## beta-cristobalite-type germanium oxide (space group I4̄2d, #122)
MACE-MPA-0 (machine-learned potential) results
formation energy: -1.8 eV atom⁻¹
experimental value: GeO2 (amorphous): formation enthalpy -129.08 kcal/mol

## rhombohedral PbSbF₉ (space group R3̄, #148)
optB86b-vdW results
formation energy: -2.1 eV atom⁻¹